formula & space group & functional & result \\
\hline
orthorhombic Mn$_8$Si$_3$Sb$_3$ & Fmm2 & r2SCAN meta-GGA & calculated density 6.35 g cm⁻³; formation energy ΔE$_{cp}$ relative to the most competing phases 170 meV atom⁻¹; atomization energy per atom 3.54 eV atom⁻¹; density of states at the Fermi level 0.53 per eV per atom \\
Ba3O & R-3 & r2SCAN meta-GGA & calculated density 4.33 g cm⁻³; formation energy ΔE$_{cp}$ relative to the most competing phases 147 meV atom⁻¹; atomization energy per atom 3.49 eV atom⁻¹; density of states at the Fermi level 0.83 per eV per atom \\
Mg5Se3STe & Cm & HSE06 hybrid DFT & calculated density 4.116 g cm⁻³; mean distance to the closest neighbouring atom 2.635 Å; cell parameter a 12.28 Å; b-axis lattice constant 5.527 Å; c lattice constant 8.697 Å; conventional unit-cell parameter β 134.9 deg \\
Lu3Hf2TiC4 & P-3m1 & r2SCAN meta-GGA & calculated density 10.13 g cm⁻³; formation energy ΔE$_{cp}$ relative to the most competing phases 55 meV atom⁻¹; atomization energy per atom 6.81 eV atom⁻¹; density of states at the Fermi level 0.39 per eV per atom \\
tetragonal ScI & P4/nmm & r2SCAN+rVV10 & calculated density 4.96 g cm⁻³; atomization energy per atom 3.72 eV atom⁻¹ \\
rhombohedral Mg$_2$Pt$_3$As & R$\bar{3}$m & r2SCAN meta-GGA & calculated density 11.71 g cm⁻³; mean distance to the closest neighbouring atom 2.631 Å; cell parameter a 5.459 Å; c lattice constant 11.68 Å; average of the 12 shortest interatomic distances from the Pt site 2.843 Å \\
rhombohedral Ti$_5$Ga$_2$C$_3$ & R$\bar{3}$m & r2SCAN meta-GGA & calculated density 5.32 g cm⁻³; formation energy ΔE$_{cp}$ relative to the most competing phases 0 meV atom⁻¹; atomization energy per atom 6.09 eV atom⁻¹; density of states at the Fermi level 0.29 per eV per atom \\
pyrochlore Tm$_2$Sn$_2$O$_7$ & - & r2SCAN meta-GGA & calculated density 8.37 g cm⁻³; formation energy ΔE$_{cp}$ relative to the most competing phases -32 meV atom⁻¹ \\